Within r2SCAN+U+rVV10, MgNi3F8 [R-3m, No. 166] is found to have a layer net moment of 6 μB per formula unit, a layer thickness between outermost nuclei of 1.96 Å, a layer strain when freed of -0.9 %, a layer spacing in the crystal of 4.09 Å and a shortest contact between layers of 2.81 Å. Within r2SCAN+U+rVV10, MgCr2F12 [P-1, No. 2] is found to have a layer net moment of 2 μB per formula unit, a layer thickness between outermost nuclei of 6.56 Å, a layer spacing in the crystal of 8.80 Å and a shortest contact between layers of 2.74 Å.